With HSEsol, we obtain for LiYP2Se6 (space group P-31c) a net magnetic moment of 0.00 μB/formula unit.
With r²SCAN, we obtain for scheelite-type O$_4$VY (space group I4$_1$/a) a net magnetic moment of 0.00 μB/formula unit.
With r²SCAN0, we obtain for LiCr$_3$O$_8$ (lithium chromium oxide) (space group Pnnm) (remark: not the ground state) a net magnetic moment of 3.0 μB/formula unit.
With PBE, we obtain for β-MgPd3 (space group Pm-3m) a net magnetic moment of 0.00 μB/formula unit.
With r²SCAN, we obtain for CoZn$_2$Si (cobalt zinc silicide) (space group F$\bar{4}$3m) a net magnetic moment of 0.00 μB/formula unit.
With r²SCAN, we obtain for Cs$_4$NNaPbS$_3$ (space group P$\bar{1}$) (remark: the magnetic order is undecided) a net magnetic moment of 0.14 μB/formula unit.
With r²SCAN+rVV10, we obtain for La2Ga2Te (space group P63/mmc) a net magnetic moment of 0.00 μB/formula unit.
With r²SCAN, we obtain for D023 MnPd$_3$ a net magnetic moment of 0.00 μB/formula unit.
Calculations on CGd$_3$NO (space group P3m1) with r²SCAN (remark: the magnetic order is undecided) yield a net magnetic moment of 21.0 μB/formula unit.
Calculations on Au2ICl (space group Cmme) with r²SCAN+rVV10 yield a net magnetic moment of 0.00 μB/formula unit.
With r²SCAN, we obtain for Ca$_3$ReN$_3$ (calcium rhenium nitride) (space group P6$_3$/m) (remark: the magnetic order is undecided) a net magnetic moment of 2.00 μB/formula unit.
With r²SCAN, we obtain for LaZnBiSb (lanthanum zinc bismuth antimonide) (space group P4/nmm) a net magnetic moment of 0.00 μB/formula unit.
With r²SCAN+rVV10, we obtain for WSi8As7S8 (space group P1) a net magnetic moment of 0.00 μB/formula unit.
With r²SCAN+rVV10, we obtain for Li$_2$Pb$_5$Cl$_{12}$ (lithium lead chloride) (space group C2/m) a net magnetic moment of 0.00 μB/formula unit.
With TM, we obtain for Mn$_3$PtAs (manganese platinum arsenide) (space group P$\bar{4}$m2) (remark: doubtful: the cell isn't fully relaxed) a net magnetic moment of 0.00 μB/formula unit.
Calculations on Br$_4$ISi$_2$ (space group P$\bar{1}$) with r²SCAN+D3 yield a net magnetic moment of 0.00 μB/formula unit.
Calculations on LaMg$_2$Si$_2$ (lanthanum magnesium silicide) (space group P4/mmm) with r²SCAN yield a net magnetic moment of 0.00 μB/formula unit.
Calculations on the Mg-Ag-Zn compound MgAg$_2$Zn (space group Fm$\bar{3}$m) with r²SCAN yield a net magnetic moment of 0.00 μB/formula unit.
With MS2, we obtain for As$_3$Fe$_4$Li$_4$P (space group Amm2) (remark: doubtful: the result may owe much to the strain of another method's geometry; another spin order may be lower) a net magnetic moment of 2.46 μB/formula unit.
With r²SCAN, we obtain for Ti$_3$ZnO (titanium zinc oxide) (space group Cmcm) a net magnetic moment of 0.00 μB/formula unit.
With r²SCAN, we obtain for the Li-Mg-Pd-In compound Li$_2$MgPd$_3$In$_2$ (space group Pm) a net magnetic moment of 0.00 μB/formula unit.
With r²SCAN+rVV10, we obtain for CoGa$_2$VTe$_6$ (cobalt gallium vanadium telluride) (space group P6$_3$/mmc) (remark: the magnetic order is undecided) a net magnetic moment of 0.00 μB/formula unit.
Calculations on Ag$_6$LuS$_{12}$Sb$_4$Sc (space group R3) with r²SCAN+rVV10 yield a net magnetic moment of 0.00 μB/formula unit.
Calculations on the Hf-Zr compound HfZr$_3$ (space group P6$_3$/mmc) with r²SCAN yield a net magnetic moment of 0.00 μB/formula unit.
Calculations on MoVS$_4$ (molybdenum vanadium sulfide) (space group P$\bar{6}$m2) with r²SCAN yield a net magnetic moment of 0.96 μB/formula unit.
With r²SCAN+rVV10, we obtain for the Ce-Mg-Ni compound Ce$_2$MgNi$_2$ (space group P4/mbm) (remark: the magnetic order is undecided) a net magnetic moment of 1.05 μB/formula unit.
With WC, we obtain for the Gd-Sn compound GdSn$_3$ (space group P4/mmm) a net magnetic moment of 0.00 μB/formula unit.
With r²SCAN, we obtain for KBaFe2O6 (space group R-3m) a net magnetic moment of 0.00 μB/formula unit.
Calculations on 2H-Se$_2$Ta (space group P6$_3$/mmc) with rev-vdW-DF2 yield a net magnetic moment of 0.00 μB/formula unit.
With r²SCAN, we obtain for Cs$_3$PS$_4$ (space group Pnma) a net magnetic moment of 0.00 μB/formula unit.
Calculations on CdNdPd (space group P-62m) with PBEsol (remark: other calculations of this phase find no net moment) yield a net magnetic moment of 3.66 μB/formula unit.
With r²SCANh, we obtain for Nd$_3$Ni$_{13}$B$_2$ (neodymium nickel boride) (space group P6/mmm) (remark: in its own antiferromagnetic order; 4f moments left out) a net magnetic moment of 0.00 μB/formula unit.